DFT results

Q: What does SevenNet-l3i5 (machine-learned potential) give for Pb₂IrBiO₆ (space group R3̄)?
A: The bulk modulus is 115 GPa.